yttrium platinum silicide Y3PtSi3 (C2/m, no. 12) | r2SCAN | shear modulus of elasticity: 67.6 GPa | modulus of elasticity: 167 GPa | Poisson's ratio ν: 0.24 | volumetric mass density: 6.33 g/cc | bulk modulus: 105 GPa | Ranganathan–Ostoja-Starzewski anisotropy index: 0.13
Ti3Mn intermetallic (Immm, no. 71) | r2SCAN | shear modulus of elasticity: 74 GPa | modulus of elasticity: 190 GPa
niobium palladium silicide Nb5Pd4Si4 (I4/m, no. 87) | r2SCAN | shear modulus of elasticity: 89.0 GPa | modulus of elasticity: 233 GPa | Poisson's ratio ν: 0.31 | volumetric mass density: 8.29 g/cc | bulk modulus: 199 GPa | Ranganathan–Ostoja-Starzewski anisotropy index: 0.49
bismuth scandium sulfide BiScS3 (Pnma, no. 62) | r2SCAN | shear modulus of elasticity: 34 GPa | modulus of elasticity: 87 GPa
Ca4RhGa intermetallic (C2/c, no. 15) | r2SCAN | shear modulus of elasticity: 13.1 GPa | modulus of elasticity: 34.4 GPa | Poisson's ratio ν: 0.31 | volumetric mass density: 3.22 g/cc | bulk modulus: 28.7 GPa | Ranganathan–Ostoja-Starzewski anisotropy index: 3.1
Hf2Zr3Ni2 (C2/m) | r2SCAN | shear modulus of elasticity: 40.9 GPa | modulus of elasticity: 110 GPa | Poisson's ratio ν: 0.34 | volumetric mass density: 9.20 g/cc | bulk modulus: 117 GPa | Ranganathan–Ostoja-Starzewski anisotropy index: 0.43
MnNiIr2 intermetallic (P4/mmm, no. 123) | r2SCAN | shear modulus of elasticity: 145 GPa | modulus of elasticity: 367 GPa | Poisson's ratio ν: 0.27 | volumetric mass density: 16 g/cc | bulk modulus: 263 GPa | Ranganathan–Ostoja-Starzewski anisotropy index: 0.74
tetragonal PdO | r2SCAN | shear modulus of elasticity: 36.2 GPa | modulus of elasticity: 102 GPa | Poisson's ratio ν: 0.41 | volumetric mass density: 8.13 g/cc | bulk modulus: 172 GPa | Ranganathan–Ostoja-Starzewski anisotropy index: 2.2 [measured: density = 8.31 g/cm³]
indium tin sulfide In4SnS8 (R3m, no. 160) | r2SCAN+rVV10 | shear modulus of elasticity: 23 GPa | modulus of elasticity: 61 GPa
Hf5In intermetallic (P-62m, no. 189) | r2SCAN | shear modulus of elasticity: 63.2 GPa | modulus of elasticity: 159 GPa | Poisson's ratio ν: 0.26 | volumetric mass density: 12.6 g/cc | bulk modulus: 111 GPa | Ranganathan–Ostoja-Starzewski anisotropy index: 0.00
calcium magnesium silicide CaMgSi (P-62m, no. 189) | r2SCAN | shear modulus of elasticity: 47.0 GPa | modulus of elasticity: 109 GPa | Poisson's ratio ν: 0.16 | volumetric mass density: 2.26 g/cc | bulk modulus: 53.4 GPa | Ranganathan–Ostoja-Starzewski anisotropy index: 0.02